First-principles data

Crystal  Space group  Functional  Result
Lu2PtN2  #139  r²SCAN  unit cell volume 140.7 Å³; number of atoms in the cell 10; volume per atom 14.07 Å³
FeCo2Ni  #119  r²SCAN  unit cell volume (Z = 2) 87.43 Å³
HgZn4SeTe4  R3m  GGA-PBEsol  unit cell volume (hexagonal axes) 840.3 Å³; number of atoms in the cell 30
K2Sc6Se9  #162  r²SCAN  unit cell volume 431.3 Å³; number of atoms in the cell 17
CaCuSi  P-62m  SevenNet-0 (machine-learned potential)  unit cell volume (Z = 3) 168.4 Å³
sulvanite copper niobium sulfide  -  revPBE  unit cell volume (8 atoms) 177.0 Å³
orthorhombic NiGe  Pnma  CHGNet 0.3.0 (machine-learned potential)  unit cell volume 109.4 Å³; number of atoms in the cell 8; volume per atom 13.68 Å³
Sm5TaMoO12  C2  r²SCAN  unit cell volume (38 atoms) 540.0 Å³; volume per atom 14.21 Å³